Calculated properties

film of MnAs(101̄0) [P6₃/mmc] on SiC₂N₄(110) [Pn3̄m] / r2SCAN+rVV10 with HSE06 band edges (remark: this method failed a lab check: a barrier's change between two metals on one substrate) / electron barrier: 3.24 eV / hole barrier: 2.33 eV
film of Nb₆C₅(110) [C2/m] on Ge₂Sb₂Te₅(0001) [P3̄m1] / r2SCAN+rVV10 with HSE06 band edges (remark: this method failed a lab check: a barrier's change between two metals on one substrate) / electron barrier: 0.0721 eV / hole barrier: 0.261 eV
Pnma CoB(001) on Imma Zn2SnO4(101) [spinel (111)] / r2SCAN+rVV10 with HSE06 band edges (remark: this method failed a lab check: a barrier's change between two metals on one substrate) / electron barrier: -0.190 eV / hole barrier: 3.01 eV
film of NbIr₃(110) [Pm3̄m] on CeO₂(110) [Fm3̄m] / r2SCAN+rVV10 with HSE06 band edges (remark: this method failed a lab check: a barrier's change between two metals on one substrate) / electron barrier: 0.762 eV / hole barrier: 2.72 eV
Na(110) on NaF(001) (rock salt structure) / r2SCAN+rVV10 with HSE06 band edges / electron barrier: 1.88 eV
NiSi₂/Si(001), with interfacial Pd / r2SCAN with HSE06 band edges (remark: this method failed its lab check) / electron barrier: 0.50 eV / hole barrier: 0.61 eV
V₂AlC/6H-SiC(0001̄) / r2SCAN with HSE06 band edges (remark: this method failed its lab check) / electron barrier: 0.49 eV / hole barrier: 2.42 eV
film of Sc₂C(101̄0) [P3̄m1] on SrCuAs(112̄0) [P6₃/mmc], fit 3 / r2SCAN+rVV10 with HSE06 band edges (remark: this method failed a lab check: a barrier's change between two metals on one substrate) / electron barrier: 0.447 eV / hole barrier: 0.0776 eV
WSi₂/Si(110), with interfacial B / r2SCAN with HSE06 band edges (remark: this method failed its lab check) / electron barrier: 0.68 eV / hole barrier: 0.44 eV
Mo(110) on Ta3N5(011) (pseudobrookite structure) / r2SCAN+rVV10 with HSE06 band edges / electron barrier: 0.31 eV
Sn(101) contact to 1L MoSe₂ / r2SCAN+rVV10 with HSE06 band edges (remark: this method failed a lab check: a barrier's change between two contacts, against spectra) / electron barrier: 0.774 eV / hole barrier: 1.031 eV
P41212 Ti5Si4(101) on R-3c AlF3(01-12) / r2SCAN+rVV10 with HSE06 band edges (remark: this method failed a lab check: a barrier's change between two metals on one substrate) / electron barrier: 2.88 eV / hole barrier: 7.87 eV
P-62m TaN(10-11) on I4mm BaSrTi2O6(100) [perovskite (110)] / r2SCAN+rVV10 with HSE06 band edges (remark: this method failed a lab check: a barrier's change between two metals on one substrate) / electron barrier: 0.03 eV / hole barrier: 3.28 eV
film of Nb₅N₆(101̄0) [P6₃/mcm] on SiO₂(100) [P4₁2₁2], fit 3 / r2SCAN+rVV10 with HSE06 band edges (remark: this method failed a lab check: a barrier's change between two metals on one substrate) / electron barrier: 2.94 eV / hole barrier: 4.61 eV
amorphous Ta0.8La0.2O2.3 on Ge / r2SCAN with hybrid band edges (remark: a learned potential made the glass; this method failed its lab check) / electron barrier: 2.191 eV / hole barrier: 2.88 eV
V₃Pd/GaN(0001) / r2SCAN with HSE06 band edges (remark: this method failed its lab check) / electron barrier: 0.47 eV / hole barrier: 2.68 eV
C49-TiSi2 on SiGe(001) / r2SCAN with HSE06 band edges / electron barrier: 0.65 eV / hole barrier: 0.39 eV
TiGe₂/GaAs(001) / r2SCAN with HSE06 band edges (remark: this method failed a lab check: a barrier's change between two contacts on one III–V crystal; this method failed a lab check: a barrier's change between two nitrides or other such compounds on Si or Ge) / electron barrier: 0.47 eV / hole barrier: 0.75 eV
Sc_Ni substitutional defect at the interface between NiSi(001) and Si(001), 1.12×10¹⁴ cm⁻² / HSE06 hybrid DFT (remark: another sort of site lies lower; a nearly equal site gives another shift; an idealized interface; the same calculation in r2SCAN failed its lab check) / electron barrier: 0.62 eV / hole barrier: 0.53 eV
film of LuPd(110) [Pm3̄m] on SrN₆(011) [Fddd] / r2SCAN+rVV10 with HSE06 band edges (remark: this method failed a lab check: a barrier's change between two metals on one substrate) / electron barrier: 1.53 eV / hole barrier: 3.39 eV
film of LiPb(101̄1) [R3̄m] on CdS(112̄0) [P6₃mc] / r2SCAN+rVV10 with HSE06 band edges (remark: this method failed a lab check: a barrier's change between two metals on one substrate) / electron barrier: 0.05 eV / hole barrier: 2.14 eV
ScPd/CdS(0001) / r2SCAN with HSE06 band edges (remark: this method failed its lab check) / electron barrier: -0.51 eV / hole barrier: 2.67 eV
film of ScAl₃(100) [Pm3̄m] on Sc₂Se₃(111) [Fddd] / r2SCAN+rVV10 with HSE06 band edges (remark: this method failed a lab check: a barrier's change between two metals on one substrate) / electron barrier: 0.18 eV / hole barrier: 1.07 eV
F-43m NiMnSb(110) on Pmc21 ScAlN2(010) [wurtzite (10-10)] / r2SCAN+rVV10 with HSE06 band edges (remark: this method failed a lab check: a barrier's change between two metals on one substrate) / electron barrier: 2.45 eV / hole barrier: 1.76 eV
film of SrPd₂(100) [Fd3̄m] on HfO₂(001) [P4₂/nmc] / r2SCAN+rVV10 with HSE06 band edges (remark: this method failed a lab check: a barrier's change between two metals on one substrate) / electron barrier: 1.73 eV / hole barrier: 4.57 eV
film of Ti₂GaC(0001) [P6₃/mmc] on ZnS(110) [F4̄3m] / r2SCAN+rVV10 with HSE06 band edges (remark: this method failed a lab check: a barrier's change between two metals on one substrate) / electron barrier: 0.75 eV / hole barrier: 2.65 eV
film of Nb₃B₄(001) [Immm] on ZnSe(110) [F4̄3m] / r2SCAN+rVV10 with HSE06 band edges (remark: this method failed a lab check: a barrier's change between two metals on one substrate) / electron barrier: 0.76 eV / hole barrier: 1.58 eV
Ge(001)/NiGe(010) heterointerface with Al atoms occupying Ge sites, 1.55×10¹⁴ cm⁻² / r2SCAN meta-GGA (remark: the Fermi level reaches a band edge; a lone dopant may differ; an idealized interface; this method failed its lab check) / electron barrier: 0.37 eV / hole barrier: -0.01 eV
TiSi2 on CdTe(110) / r2SCAN with HSE06 band edges (remark: this method failed a lab check: a barrier's change between two contacts on one III–V crystal; this method failed a lab check: a barrier's change between two nitrides or other such compounds on Si or Ge) / electron barrier: 0.26 eV / hole barrier: 0.98 eV
film of SiTe₂(101̄0) [P3̄m1] on AgScSe₂(101̄0) [P3̄m1] / r2SCAN+rVV10 with HSE06 band edges (remark: this method failed a lab check: a barrier's change between two metals on one substrate) / electron barrier: 0.47 eV / hole barrier: 0.88 eV
Tb/ZnSe(110) / r2SCAN with HSE06 band edges (remark: this method failed a lab check: a barrier's change between two contacts on one III–V crystal; this method failed a lab check: a barrier's change between two nitrides or other such compounds on Si or Ge; 4f levels left out) / electron barrier: 0.23 eV / hole barrier: 2.06 eV
Fm-3m Au(110) on Ibam Ba2ZnBi2(010), fit 2 / r2SCAN+rVV10 with HSE06 band edges (remark: this method failed a lab check: a barrier's change between two metals on one substrate) / electron barrier: 0.208 eV / hole barrier: -0.176 eV